Simulation summary

ScPd$_{2}$Ga [P6$_{3}$/mmc] by MACE-MPA-0 (machine-learned potential) -> bulk modulus 111 GPa
BaRhBiSb [Cmcm] by r2SCAN+rVV10 -> bulk modulus 66 GPa
La$_{2}$YTaO$_{7}$ [Cmcm] by r²SCAN -> bulk modulus 151 GPa
BaCeO$_{3}$ [Imma] by r²SCAN -> bulk modulus 119 GPa
GaPS2TeSe [P1] by PET-OMAD-S (machine-learned potential) -> bulk modulus 22 GPa
Ca$_{3}$Bi$_{2}$ [P$\bar{3}$m1] by r2SCAN+rVV10 -> bulk modulus 29 GPa
Sc$_{2}$GaVO$_{6}$ [R3] by r2SCAN+U -> bulk modulus 198 GPa
K$_{2}$SnBr$_{4}$ [P2$_{1}$2$_{1}$2] by r2SCAN+rVV10 -> bulk modulus 16 GPa
BaCuPd$_{2}$F$_{8}$ [P$\bar{1}$] by r²SCAN -> bulk modulus 50 GPa
Ba$_{2}$InGaN [P2$_{1}$/m] by r2SCAN+rVV10 -> bulk modulus 37 GPa
Ca$_{2}$ScWO$_{6}$ [P2$_{1}$/c] by r2SCAN+U -> bulk modulus 164 GPa
Ge$_{2}$Te$_{3}$ [R$\bar{3}$] by r2SCAN+rVV10 -> bulk modulus 14 GPa
Sr2Pt4CuGe3 [P-4m2] by r²SCAN -> bulk modulus 114 GPa
Ba$_{2}$InSn$_{6}$ [P$\bar{3}$m1] by r²SCAN -> bulk modulus 39 GPa
SiP$_{2}$ [Pa$\bar{3}$], on the lattice of GeP2 by GGA-PBEsol -> bulk modulus 63 GPa; vs measured: unstrained SiP2 (phase not stated): bulk modulus 128.4 GPa (298 K)
Y$_{2}$ScGaC [P4/mmm] by r²SCAN -> bulk modulus 91 GPa